L12 CuAu$_{3}$(111)/rhombohedral MgB$_{9}$N(0001) stack | r2SCAN+rVV10 | d$_{min}$ (film–substrate): 2.28 Å | dipole potential step across the interface: 0.80 eV
Mn6CoIr (Amm2) | DFT (r2SCAN) | enthalpy of formation: -0.2 eV/atom
Zr$_{5}$NbRu$_{4}$ (P4/mmm) | DFT (r2SCAN) | C$_{11}$: 323 GPa | C$_{12}$: 108 GPa | C$_{13}$: 106 GPa | C$_{33}$: 280 GPa | C$_{44}$: 70.0 GPa | C$_{66}$: 61.6 GPa
TlHg2TcCl8 (P-1) | r2SCAN+rVV10 shifted to the HSE06 gap | long-wavelength refractive index: 2.25 | ion-clamped dielectric constant: 5.05 | birefringence Δn at long wavelengths: 0.558 | birefringence value (Δn) at λ = 589 nm: 0.788 | direct optical absorption onset E$_{onset}$ at 1 μm⁻¹: 1.97 eV
BaSr$_{2}$Ga$_{2}$Ge$_{2}$ (Immm) | DFT (r2SCAN) | spectral reflectance R(λ) at 450 nm: 44 % | spectral reflectance R(λ) at 550 nm: 43 % | spectral reflectance R(λ) at 633 nm: 40 % | spectral reflectance R(λ) at 650 nm: 41 %
Ag$_{3}$InAl$_{2}$Se$_{6}$ (I$\bar{4}$) | r2SCAN+rVV10 | conduction-band effective mass: 0.15 m₀
Mo$_{2}$Be$_{3}$B$_{2}$ (C2/m) | DFT (r2SCAN) | theoretical density: 6.11 g/cm³ | E$_{compound}$ − E$_{competing}$ phases: 8 meV per atom | cohesive energy per atom: 5.36 eV/atom | electronic density of states at the Fermi level N(E$_{F}$): 0.25 per eV per atom
Zn$_{2}$FeV$_{3}$O$_{8}$ (R$\bar{3}$m) | r2SCAN+U | minimum Zn–O interatomic distance: 1.96 Å | minimum V–O interatomic distance: 2.01 Å | minimum Fe–O interatomic distance: 2.03 Å
thallium cobalt trichloride (TlCoCl$_{3}$) (P6$_{3}$/mmc), (10$\bar{1}$0)-oriented surface, 11.7 Å thick film | PET-OMat-S (machine-learned potential) | surface formation energy: 0.0 J/m²
Tl5In3Zr2Te8 (P1) | DFT (r2SCAN) | V/N: 34 A^3/atom
MgCu$_{2}$ deposited on β-Ga$_{2}$O$_{3}$($\bar{2}$01) | DFT (r2SCAN) | interfacial energy: -2.32 J/m²
MgNiW$_{2}$O$_{8}$ (P1), calculated at 600 K | r2SCAN+U | intragrain lattice thermal conductivity along a for a grain size of 100 nm: 2.6 W/mK | grain-interior phonon thermal conductivity parallel to b at 100 nm grain size: 2.3 W/mK | c-axis lattice thermal conductivity of a single 100 nm grain: 1.8 W/mK
niobium arsenide (NbAs) (I4$_{1}$md) | DFT (r2SCAN) | ε″ (interband, 0.5 eV): 37 | ε″ (interband, 0.75 eV): 30 | ε″ (interband, 1 eV): 31 | ε″ (interband, 1.25 eV): 20 | ε″ (interband, 1.5 eV): 23 | ε″ (interband, 2 eV): 22
PtAgZn$_{4}$ (C2/m) | DFT (r2SCAN) | ρλ figure of merit along the worst transport axis: 12.5 ×10⁻¹⁶ Ω m²
AgZnAlO$_{3}$ (P2$_{1}$/m) | DFT (r2SCAN) | V/N: 11 A^3/atom
NH$_{4}$LuCl$_{4}$ (C2/c) | r2SCAN+rVV10 | V/N: 18 A^3/atom